compound & symmetry & case & functional & electronic heat capacity coefficient γ [mJ/(mol K²)] \\
\hline
orthorhombic RuOCl$_{2}$ & #71 & at 6 GPa & PBEsol+DMFT & 2.892 \\
tetragonal IrCo$_{2}$Ni$_{2}$Al$_{5}$ & #99 & - & PBEsol+DMFT & 27.05 \\
VPt & Pm-3m & - & PBEsol+DMFT & 30.50 \\
tetragonal Hf$_{2}$TiSb & #123 & - & PBEsol+DMFT & 18.336 \\
trigonal MoTiSi$_{3}$C$_{5}$ & #156 & - & PBEsol+DMFT & 7.03 \\
tetragonal LaPdGeO & #129 & - & PBEsol+DMFT & 2.260 \\
VSn2S2Te2Se2 & C2/m & - & PBEsol+DMFT & 28.674 \\
rhombohedral VSn$_{2}$S$_{3}$Se$_{3}$ & #146 & biaxially strained by +1.2% in the (0001) plane & PBEsol+DMFT & 9.387 \\
tetragonal TiTaSi & #129 & - & PBEsol+DMFT & 4.842 \\
tetragonal Ni$_{5}$PbAs & #123 & - & PBEsol+DMFT & 17.227 \\
B2 HfNi & Pm-3m & - & PBEsol+DMFT & 4.450 \\
tetragonal LuCoBN & #129 & lattice parameters set to YCoBN values & PBEsol+DMFT & 3.052 \\
orthorhombic Co$_{3}$PdNi$_{4}$ & #25 & - & PBEsol+DMFT & 157.68 \\
orthorhombic Ni$_{2}$AuZn & #65 & - & PBEsol+DMFT & 7.512 \\
tetragonal Zr$_{2}$NiAs$_{4}$ & #115 & - & PBEsol+DMFT & 5.201 \\
rhombohedral HfZrMo$_{3}$Cr & #160 & - & PBEsol+DMFT & 8.856 \\